Computed values

DFT (PBEsol) run on tetragonal In2Sc5TiAg4 [No. 139] (remark: another spin order may be lower) finished: net magnetic moment = 1.77 μB/formula unit
DFT (r2SCAN) run on Hg2SnS4 [I-4] finished: net magnetic moment = 0.00 μB/formula unit
r2SCAN+D4 run on tetragonal ThNI [No. 129] finished: net magnetic moment = 0.00 μB/formula unit
DFT (r2SCAN) run on orthorhombic NaYRh4B4 [No. 22] finished: net magnetic moment = 0.00 μB/formula unit
r2SCAN+rVV10 run on tetragonal PuCdSb2 [No. 129] finished: net magnetic moment = 0.00 μB/formula unit
DFT (r2SCAN) run on cubic CoCuBi [No. 216] (remark: doubtful; another spin order may be lower) finished: net magnetic moment = 1.70 μB/formula unit
DFT (PBE) run on KSr2Ni8Sn3 [Pnnm] finished: net magnetic moment = 0.01 μB/formula unit
r2SCAN+rVV10 run on monoclinic WV3Se8 [No. 8] (remark: other calculations of this phase find no net moment) finished: net magnetic moment = 2.61 μB/formula unit
r2SCAN+rVV10 run on orthorhombic KSnCl3 [No. 62] finished: net magnetic moment = 0.00 μB/formula unit
r2SCAN0 run on rhombohedral SrSiF6 [No. 166] finished: net magnetic moment = 0.00 μB/formula unit
DFT (r2SCAN) run on orthorhombic FeNi2 [No. 71] finished: net magnetic moment = 4.21 μB/formula unit
DFT (LDA) run on cubic Ba2FeTaO6 [No. 225] (remark: not the ground state) finished: net magnetic moment = 4.88 μB/formula unit
vdW-DF-cx run on cubic TaFe4Cd [No. 216] (remark: another spin order may be lower) finished: net magnetic moment = 5.83 μB/formula unit
DFT (PBE) run on hexagonal Mo5Si3C [No. 193] finished: net magnetic moment = 0.00 μB/formula unit
DFT (LDA) run on monoclinic Rh3CoGa2 [No. 10] (remark: another spin order may be lower) finished: net magnetic moment = 2.64 μB/formula unit
WC run on SrPbFeNbO6 [F-43m] (remark: not the ground state; doubtful: the run may have ended in a false, metastable or unconverged electronic or spin state) finished: net magnetic moment = 1.43 μB/formula unit